Simulation summary

compound	symmetry	theory	result
Ga6NNb10	P-31m, trigonal	r2SCAN	interband ε2 (0.5 eV) 56; interband ε2 (0.75 eV) 46; interband ε2 (1 eV) 38; interband ε2 (1.25 eV) 30; interband ε2 (1.5 eV) 28; interband ε2 (2 eV) 26
RhSiSr2	R3m, rhombohedral	r²SCAN+rVV10	interband ε2 (0.5 eV) 40; interband ε2 (0.75 eV) 17; interband ε2 (1 eV) 9.0; interband ε2 (1.25 eV) 13; interband ε2 (1.5 eV) 10; interband ε2 (2 eV) 6.1
Ir2PdTi	P4/mmm, tetragonal	r2SCAN	interband ε2 (3 eV) 32; interband ε2 (5 eV) 7.3
TiFePtAl	F-43m	r2SCAN	interband ε2 (0.5 eV) 46; interband ε2 (0.75 eV) 31; interband ε2 (1 eV) 26; interband ε2 (1.25 eV) 19; interband ε2 (1.5 eV) 22; interband ε2 (2 eV) 19
BaCa3Mg8	R3m, rhombohedral	r2SCAN	interband ε2 (3 eV) 6.5; interband ε2 (5 eV) 2.2
Sr2Zn3In4Sn	P-4m2	r2SCAN	interband ε2 (3 eV) 16; interband ε2 (5 eV) 4.2
GePd2Sr	Pnma, orthorhombic	r2SCAN	interband ε2 (0.5 eV) 55; interband ε2 (0.75 eV) 30; interband ε2 (1 eV) 20; interband ε2 (1.25 eV) 15; interband ε2 (1.5 eV) 14; interband ε2 (2 eV) 15
Sc2RuAg	Fm-3m	r2SCAN	interband ε2 (0.5 eV) 12; interband ε2 (0.75 eV) 25; interband ε2 (1 eV) 36; interband ε2 (1.25 eV) 40; interband ε2 (1.5 eV) 20; interband ε2 (2 eV) 14
LaSi2Zn2	P4/mmm, tetragonal	r2SCAN	interband ε2 (3 eV) 19; interband ε2 (5 eV) 9.4
Cs3I9Sn2	P-3m1, trigonal	r²SCAN+rVV10	interband ε2 (0.5 eV) 17; interband ε2 (0.75 eV) 3.9; interband ε2 (1 eV) 2.6; interband ε2 (1.25 eV) 1.2; interband ε2 (1.5 eV) 1.6; interband ε2 (2 eV) 1.2
Pd5Zn6	Immm, orthorhombic	r2SCAN	interband ε2 (3 eV) 7.7; interband ε2 (5 eV) 5.8
AlNbRh	P6_3/mmc, hexagonal	r2SCAN	interband ε2 (0.5 eV) 31; interband ε2 (0.75 eV) 30; interband ε2 (1 eV) 44; interband ε2 (1.25 eV) 52; interband ε2 (1.5 eV) 46; interband ε2 (2 eV) 31
HfBi	Cmcm	r2SCAN	interband ε2 (0.5 eV) 33; interband ε2 (0.75 eV) 32; interband ε2 (1 eV) 26; interband ε2 (1.25 eV) 24; interband ε2 (1.5 eV) 26; interband ε2 (2 eV) 22
Ba8RhAu2Ga	Cmmm	r2SCAN	interband ε2 (3 eV) 4.0; interband ε2 (5 eV) 3.6
AgAl2Ga6	P-6m2, hexagonal	r2SCAN	interband ε2 (3 eV) 4.0; interband ε2 (5 eV) 1.1
Cu2NbSn4Ti	P4mm, tetragonal	r2SCAN	interband ε2 (3 eV) 21; interband ε2 (5 eV) 13
Ag2As4Sr3	C2/m, monoclinic	r²SCAN+rVV10	interband ε2 (0.5 eV) 38; interband ε2 (0.75 eV) 22; interband ε2 (1 eV) 13; interband ε2 (1.25 eV) 11; interband ε2 (1.5 eV) 9.2; interband ε2 (2 eV) 8.9
Mg2PtZn3	R-3m, rhombohedral	r2SCAN	interband ε2 (3 eV) 11; interband ε2 (5 eV) 5.6
CaCu2SiZn	Imm2, orthorhombic	r2SCAN	interband ε2 (3 eV) 9.9; interband ε2 (5 eV) 6.5
Au3Ba2Ga4Si	P-4m2, tetragonal	r2SCAN	interband ε2 (3 eV) 11; interband ε2 (5 eV) 5.5
BiInO2	P6_3/mmc, hexagonal	r2SCAN	interband ε2 (0.5 eV) 0.00; interband ε2 (0.75 eV) 0.01; interband ε2 (1 eV) 0.19; interband ε2 (1.25 eV) 0.42; interband ε2 (1.5 eV) 0.47; interband ε2 (2 eV) 1.6
Fe3MnTa2	R-3m, rhombohedral	r2SCAN	interband ε2 (3 eV) 17; interband ε2 (5 eV) 10
AlCuMn	P4/nmm, tetragonal	r2SCAN	interband ε2 (0.5 eV) 70; interband ε2 (0.75 eV) 46; interband ε2 (1 eV) 31; interband ε2 (1.25 eV) 21; interband ε2 (1.5 eV) 21; interband ε2 (2 eV) 26
Co4MnTa	F-43m, cubic	r2SCAN	interband ε2 (0.5 eV) 76; interband ε2 (0.75 eV) 77; interband ε2 (1 eV) 57; interband ε2 (1.25 eV) 42; interband ε2 (1.5 eV) 29; interband ε2 (2 eV) 28